rhombohedral CaNi2(PO4)2 [No. 148] by r2SCAN+U -> Ni quadrupolar coupling constant CQ (absolute value) 0.652 MHz, max. NQR freq. (Ni) 0.326 MHz, principal EFG component Vzz at the P site -3.44 ×10²¹ V/m², EFG asymmetry (P) 0.00